First-principles data

Task: estimate the r2SCAN+rVV10 result for a ScNi2(111)/CaMg2Bi2(0001) stack (remark: this method failed a lab check: work of separation).
Answer: work of separation 2.30 J/m²

Task: estimate the r2SCAN result for GaZn6PdBa2 (space group R-3m).
Answer: field gradient Vzz (Ga) 3.19 ×10²¹ V/m², field gradient's asymmetry (Ga) 0.00, quadrupole coupling size (Ga) 13.2 MHz and highest NQR line (Ga) 6.59 MHz